When Zn-site Ga in HfCu4Zn4 [I4/mmm, no. 139] (1 out of 12) is calculated with LDA, the near-Fermi-level density of states (DOS, window half-width ≈ 0.4 eV) is 0.342 states/eV per atom. We ran r²SCAN on LaBiO3 [R3c, no. 161] (remark: signs depend on the cell's orientation) and found that its purely electronic Pockels coefficient r33 is -0.87 pm/V, its purely electronic Pockels coefficient r13 is -0.74 pm/V, its purely electronic Pockels coefficient r51 is -0.78 pm/V and its purely electronic Pockels coefficient r22 is -0.39 pm/V. When Mg3Sc3Pt2 [P-62m] is calculated with GGA-PBEsol, the elastic modulus C44 is 30.22 GPa, the Poisson's ratio (Hill) is 0.353, the isotropic aggregate VP is 4.399 km/s, the S-wave velocity of the polycrystalline material is 2.096 km/s and the Debye temperature from elastic constants is 258.7 K. When Pt [Cmcm, no. 63] is calculated with GGA-PBEsol, the lowest optical-branch frequency at the BZ center (negative for an imaginary mode) is -46.99 1/cm. When Al-site As in AlN is calculated with DD-RSH-CAM (remark: further charges may be stable), the (+2/0) defect level above the top of the valence band is 4.01 eV, the (+2/0) defect level below the bottom of the conduction band is 2.46 eV, the (0/-2) defect level above the top of the valence band is 5.21 eV, the (0/-2) defect level below the bottom of the conduction band is 1.26 eV, the (-2/-4) defect level above the top of the valence band is 6.17 eV and the (-2/-4) defect level below the bottom of the conduction band is 0.30 eV. When a tetragonal K2PdCl4 (001)/cubic KCl (100) stack is calculated with r2SCAN+rVV10 with HSE06 band edges, the barrier height for holes going from K2PdCl4 to KCl is 0.898 eV and the barrier height for electrons going from KCl to K2PdCl4 is -2.65 eV. When AgSb3S6 [P21/m] is calculated with r²SCAN, the worst-axis ρ0λ is 136 ×10⁻¹⁶ Ω m². We ran r²SCAN on BaSc2Pd9 [R-3m, no. 166] and found that its shortest Pd–Pd distance is 2.58 angstrom, its first-neighbor distance r(Sc–Pd) is 3.05 angstrom and its first-neighbor distance r(Ba–Pd) is 3.10 angstrom. When Rh13Pt3 [Amm2, no. 38] is calculated with r²SCAN, the occupation n_4d per Rh atom is 8.1, the occupied Rh 4d band centre relative to EF is -3.06 eV, the occupation n_5d per Pt atom is 8.8 and the occupied Pt 5d band centre relative to EF is -4.01 eV. When LiBaAs [P-6m2, no. 187] is calculated with r2SCAN and r2SCAN+rVV10, the maximum Pockels coefficient r_max is 5.79 pm/V, the largest EO figure of merit n³r is 115 pm/V and the largest n³r divided by the dielectric constant along the field is 8.41 pm/V. When Ga3AlPAs3 [Pmm2, no. 25] is calculated with PET-MAD-S 1.6 (machine-learned potential), the volume per atom is 22.2 Å³ per atom. We ran HSE12 on Al2Cu [C2/c] and found that its near-Fermi-level density of states (DOS, window half-width ≈ 0.2 eV) is 0.265 states/eV per atom. We ran r²SCAN on MgIr3 [Imm2, no. 44] and found that its absorption cross section per unit volume of a small sphere in water from 400 to 700 nm is 9.8 μm²/μm³ and its absorption cross section per unit volume of a small sphere in water from 700 to 1350 nm is 3.1 μm²/μm³. We ran revPBE+D3 on Au2HfAl [Fm-3m, no. 225] and found that its formation energy is -0.50 eV atom⁻¹. We ran r2SCAN+rVV10 on C15H12BrN3O [P-1] and found that its Br NQCC (absolute value) is 537 MHz and its highest ν_NQR(Br) is 269 MHz. We ran r2SCAN+rVV10 on tetragonal K2TeBr6 (remark: has imaginary modes; without LO-TO splitting) and found that its ω_max(Γ) is 194 1/cm. When LaCu6Ge2 [P4/mmm, no. 123] is calculated with r²SCAN, the compression modulus is 113 GPa. We ran r²SCAN on Nd4MgIr [F-43m, no. 216] and found that its total DOS at the Fermi energy calculated with SOC is 0.73 per eV per atom. We ran r²SCAN on PdPtZnGa [F-43m, no. 216] and found that its theoretical VBM–CBM gap is 0.00 eV. We ran r2SCAN+rVV10 on TaHf2S2Se4 [P3m1] and found that its lowest optical-branch frequency at the BZ center (negative for an imaginary mode) is 19.37 1/cm. We ran r²SCAN on LaInPO [R-3m] (at 300 K) and found that its frequency ω at which the normalized cumulative κL of 100 nm grains reaches 50% is 72 1/cm and its frequency ω at which the normalized cumulative κL of 100 nm grains reaches 90% is 127 1/cm. We ran r2SCAN+rVV10 on C13H11N3O2Os [P-1, no. 2] and found that its occupation n_5d per Os atom is 6.5, its Os 5d-band center vs. VBM (occupied states) is -3.01 eV, its occupation n_2p per C atom is 2.6, its C 2p-band center vs. VBM (occupied states) is -5.64 eV, its occupation n_2p per O atom is 4.5 and its O 2p-band center vs. VBM (occupied states) is -6.59 eV. When Cr3Nb(PO4)6 [R3, no. 146] is calculated with r2SCAN+U, the EFG tensor eigenvalue Vzz for Nb is 1.15 ×10²¹ V/m², the Nb quadrupolar asymmetry parameter ηQ is 0.00, the Nb NQCC (absolute value) is 8.88 MHz and the highest ν_NQR(Nb) is 1.48 MHz. When CsAlAs2O7 [P-1, no. 2] is calculated with HSE, the theoretical Eg^dir is 5.51 eV and the theoretical Eg (with SOC) is 5.43 eV. When Sr on Rb's site in Rb2PdF6 [Fm-3m] is calculated with r2SCAN with HSE06 band edges (remark: further charges may be stable; Its formation energy is below zero at every Fermi level, so either the crystal takes up this defect in bulk, or a competing phase that would limit it isn't listed), the (+1/0) defect level above the top of the valence band is 2.23 eV and the (+1/0) defect level below the bottom of the conduction band is 2.38 eV. We ran r2SCAN+rVV10 on C18H8CuF4N2O4 [P-1, no. 2] and found that its Nv at 300 K is 3.8e+20 cm⁻³, its VB1–VB2 splitting in the spin channel of the VBM is 0.01 eV and its energy spacing ΔE between the α- and β-spin valence-band tops is 0.27 eV. We ran r2SCAN+rVV10 shifted to the HSE06 gap on NaCa2SbBr8 [P2/m, no. 10] and found that its long-wavelength limit of the optical refractive index n∞ is 2.01, its electronic dielectric constant is 4.06, its index of refraction at 589 nm is 2.12, its long-wavelength refractive-index anisotropy is 0.020, its birefringence at 589 nm is 0.022 and its Abbe coefficient is 12. We ran r2SCAN+rVV10 with HSE06 band edges on interstitial H in Ba2CaBi2 [Cmc21] and found that its (+1/-1) defect level above the top of the valence band is 0.42 eV and its (+1/-1) defect level below the bottom of the conduction band is 0.94 eV. When PbVO3Cl [Pnma, no. 62] is calculated with revTPSS, the formation energy is -1.86 eV atom⁻¹. We ran r²SCAN on Sc2Au4Zn5 [Fmmm, no. 69] and found that its spectral reflectance R(λ) at 450 nm is 51 %, its spectral reflectance R(λ) at 550 nm is 56 %, its spectral reflectance R(λ) at 633 nm is 60 % and its spectral reflectance R(λ) at 650 nm is 60 %. When the (11-20) surface plane of YCuSe2 [P3m1, no. 156] (8.1-Å-thick slab) is calculated with PET-OMat-S (machine-learned potential), the surface energy per unit area is 0.52 J m⁻². When an O vacancy in Mg6ZrO8 [Fm-3m, no. 225] (on the 24e position, fractional coordinates 0.24, 0, 0) is calculated with HSE (remark: The perfect crystal gains by a distortion that a defect or a carrier set off in another calculation, so it is probably unstable at 0 K, and these numbers are for the undistorted form), the (+2/+1) defect level above the top of the valence band is 2.84 eV, the (+2/+1) defect level below the bottom of the conduction band is 3.37 eV, the (+1/0) defect level above the top of the valence band is 3.95 eV, the (+1/0) defect level below the bottom of the conduction band is 2.27 eV, the (0/-1) defect level above the top of the valence band is 5.80 eV and the (0/-1) defect level below the bottom of the conduction band is 0.42 eV.